r2SCAN predicts that tetragonal MgZn2MoN4 in I-42m, no. 121 has a Froehlich coupling parameter of the electron polaron of 0.896, a polaronic binding energy of a conduction electron of 68 meV, an electron polaron effective mass of 0.78 m_e, a Fröhlich electron-phonon coupling parameter for holes of 1.07, a polaronic binding energy of a hole of 81 meV and a polaron mass for holes of 1.3 m_e.